Simulation summary

Compound & Space group & observed & Method & Remark & Result \\
\hline
lanthanum nickel antimonide (La4NiSb5) & P4mm & - & r2SCAN+rVV10 & - & heat of formation -1.17 eV/atom \\
SrSnO3 (strontium stannate) & P21/c & - & DFT-r2SCAN & - & nearest-neighbour Sn–O distance 1.99 Å; nearest-neighbour Sr–O distance 2.44 Å \\
C6H5NS4 & P21/c & - & r2SCAN+rVV10 & - & number of electrons in occupied 2p states per C atom 2.7; mean energy of the filled carbon 2p states measured from the valence band edge -5.68 eV; number of electrons in occupied 1s states per H atom 0.6; mean energy of the filled hydrogen 1s states measured from the valence band edge -6.32 eV; number of electrons in occupied 2p states per N atom 3.5; mean energy of the filled nitrogen 2p states measured from the valence band edge -3.87 eV \\
Al on AlN(0001) & - & Al on AlN: Schottky barrier for electrons 1.76 eV (film) & r2SCAN with HSE06 band edges & this method failed its lab check & Schottky barrier to the conduction band 2.37 eV; Schottky barrier to the valence band 3.24 eV \\